Simulation summary

1. AlGeP (space group P3m1, No. 156), at 600 K: r2SCAN phonon frequency below which 50% of the heat is carried for a grain size of 100 nm 113 cm⁻¹, phonon frequency below which 90% of the heat is carried for a grain size of 100 nm 218 cm⁻¹
2. F-43m InAs(100) on P63/mmc MoTe2(0001), fit 2: r2SCAN+rVV10 work of separation 0.327 J/m², shortest interatomic distance across the interface 3.20 Å, interface dipole 0.314 eV
3. SrMg2Ni9 (space group P4/mbm): r2SCAN calculated electronic band gap 0.00 eV
4. CsGe$_{3}$P$_{3}$ (space group C2/m, No. 12): HSE06 calculated direct band gap 1.82 eV
5. Li$_{2}$B$_{24}$C (space group P-4n2, No. 118): r2SCAN DOS at the Fermi level 0.18 per eV per atom
6. CdCu$_{4}$Yb (space group F-43m, No. 216), (110) surface plane, terminated by 2 Cu over YbCu$_{2}$Cd: r2SCAN vacuum work function 4.27 eV
7. Ga$_{4}$Zn$_{3}$AuBa$_{2}$ (space group P-4m2, No. 115): r2SCAN Ba-site V$_{zz}$ 1.52 ×10²¹ V/m², (V$_{xx}$ − V$_{yy}$)/V$_{zz}$ at the Ba site 0.49, magnitude of e²qQ/h at the Ba site 8.68 MHz, Ba NQR frequency ν$_{NQR}$ (highest line) 4.51 MHz
8. CeBa$_{2}$Cs$_{3}$O$_{6}$ (space group C2/m, No. 12): r2SCAN avg. Bader vol. (Cs) 32.8 Å3, avg. Bader vol. (Ba) 25.0 Å3, avg. Bader vol. (Ce) 16.2 Å3, avg. Bader vol. (O) 16.9 Å3
9. SrU2S5 (space group P21/c): r2SCAN enthalpy of formation -2.02 eV/atom
10. Ti6ZnTe2 (space group P-62m): r2SCAN modulus of rigidity (G) 54.7 GPa, Young's modulus (Y) 142 GPa, Poisson ratio 0.30, ρ 6.26 g/cm^3, bulk modulus B 119 GPa, universal anisotropy index (5G_V/G$_{R}$ + K$_{V}$/K$_{R}$ − 6) 0.07
11. Tl$_{2}$TeI$_{6}$ (space group P2$_{1}$/c, No. 14): r2SCAN with spin–orbit coupling spin-orbit-induced spin splitting in the valence band 0.00 meV, k-linear spin-splitting coefficient of the valence band 0.00 eV Å, CB spin splitting 0.00 meV, conduction band spin splitting parameter α$_{c}$ 0.00 eV Å
12. Co2Sn3Te3 (space group R-3), (11-20) surface, ending in 2 Sn over 2 Te, from the bulk band edges: HSE06 CBM depth below vacuum 3.85 eV
13. Mg4ZnO5 (space group Cmc21): HSE06 volume per atom 11.8 Å³ per atom
14. MnBa$_{2}$TeO$_{6}$ (space group P4/mmm, No. 123): BEEF-vdW net spin moment 0.40 Bohr magnetons per atom
15. Ca$_{2}$Sb (space group I4/mmm, No. 139): r2SCAN+rVV10 B/G ratio 1.29, speed of sound (longitudinal) 4.71 km s⁻¹, speed of sound (transverse waves) 2.91 km s⁻¹, average acoustic velocity 3.21 km s⁻¹, Θ$_{D}$ 303 K, amorphous limit of the lattice thermal conductivity 0.59 W/m·K
16. In$_{2}$TiMg (space group P4/mmm, No. 123): r2SCAN single-crystal elastic constant C11 131 GPa, single-crystal elastic constant C12 31.3 GPa, single-crystal elastic constant C13 49.7 GPa, single-crystal elastic constant C33 124 GPa, single-crystal elastic constant C44 59.1 GPa, single-crystal elastic constant C66 57.2 GPa
17. PdY$_{3}$Si$_{3}$ (space group Imm2, No. 44): r2SCAN avg. Bader vol. (Y) 16.4 Å3, avg. Bader vol. (Pd) 24.1 Å3, avg. Bader vol. (Si) 25.1 Å3
18. Cu2ZnSiTe3S (space group Cm): r2SCAN single-crystal elastic constant C46 -1.2 GPa
19. GaScZn$_{3}$O$_{6}$ (space group R3m, No. 160): r2SCAN splitting of the top two valence bands 0.00 eV
20. ErIr3B2 (space group P6/mmm): r2SCAN electrical resistivity at 300 K 52.0 μΩ·cm
21. Hf5PdZn4 (space group P4/mmm): r2SCAN enthalpy of formation -0.30 eV/atom
22. C2H8Cl5Hg2N (space group P21/c): r2SCAN+rVV10 m* of holes at 5° from the c-axis 1.7 mₑ, hole effective mass along [010] 3.7 mₑ, hole effective mass m$_{h}$* at 5° from the (100) normal 5.9 mₑ
23. Zr$_{5}$HfC$_{4}$ (space group C2/m, No. 12): PBEsol volume per atom 15.1 Å³ per atom
24. IrTi$_{3}$O (space group Cmcm, No. 63): r2SCAN+DMFT at 600 K with a fixed double counting, paramagnetic paramagnetic DMFT band gap 0.0 eV, m*/m$_{band}$ (DMFT) 1.16, DMFT Sommerfeld coefficient per mole of formula units 8.4 mJ/(mol K²), DMFT instantaneous local magnetic moment 1.56 μ_B, DMFT local moment m$_{loc}$ on long timescales 0.10 μ_B
25. Bi$_{4}$Ba$_{8}$H$_{2}$O (space group I4/mmm, No. 139): r2SCAN with spin–orbit coupling (remark: The undoped crystal's own electrons and holes change the coefficient by 10 μV/K or more up to 10¹⁸ per cm³ at 600 K and up to 10¹⁹ at 900 K, and the second set's often at heavier doping and lower temperature too. Those values hang on the gap, and on giving electrons and holes the same relaxation time. r2SCAN usually makes a gap too narrow) a-axis Seebeck coefficient α$_{a}$ (undoped, T = 600 K) 60 uV/K, a-axis Seebeck coefficient α$_{a}$ (undoped, T = 900 K) 57 uV/K
26. InCSO$_{3}$F$_{3}$ (space group P-1, No. 2): r2SCAN with spin–orbit coupling spin-orbit-induced spin splitting in the valence band 0.00 meV, k-linear spin-splitting coefficient of the valence band 0.00 eV Å, CB spin splitting 0.00 meV, conduction band spin splitting parameter α$_{c}$ 0.00 eV Å
27. CaMg2N2 (space group P-3m1), at 600 K: r2SCAN κ$_{lat}$ 7.3 W/m·K, phonon thermal conductivity of the isotopically pure crystal 7.4 W/m·K, κ$_{ph}$ with boundary scattering for 100 nm grains 5.9 W/m·K, lattice thermal diffusivity α$_{L}$ 2.5 mm²/s, volumetric heat capacity at constant volume 2.97 MJ/(m³ K), heat-capacity-weighted anharmonic phonon linewidth as a percentage of frequency 3.6
28. TiO$_{2}$ (space group C2/m, No. 12): r2SCAN shifted to the HSE06 gap direct-transition absorption onset at α = 1 × 10⁴ cm⁻¹ 4.12 eV, calculated absorption onset relative to the band gap 0.32 eV, direct-transition absorption onset at α = 10 × 10⁴ cm⁻¹ 4.35 eV, α$_{direct}$ at λ = 589 nm 0.00 per μm, η$_{max}$ of an ideal 0.5 μm thick solar cell (direct transitions only) 0.0 %
29. Au$_{2}$SeCl$_{2}$ (space group P-1, No. 2): r2SCAN+rVV10 shifted to the HSE06 gap refractive index for 589 nm light polarised at an angle of 41° to the a-axis 3.06, principal refractive index at 589 nm (33° from b) 2.27, n (λ = 589 nm, E at 36° to c) 2.91
30. CuNiYLa (space group Amm2, No. 38): r2SCAN Im ε$_{inter}$ at ħω = 3 eV 11, Im ε$_{inter}$ at ħω = 5 eV 6.2
31. Na3MoCl6 (space group P-31c): r2SCAN+U+rVV10 (remark: without LO-TO splitting) highest-frequency Γ mode without LO–TO splitting 325 cm⁻¹
32. GaZnAgSe$_{3}$ (space group Cm, No. 8): r2SCAN+rVV10 minimum gallium–selenium bond distance d$_{min}$ 2.35 Å, minimum zinc–selenium bond distance d$_{min}$ 2.41 Å, minimum silver–selenium bond distance d$_{min}$ 2.62 Å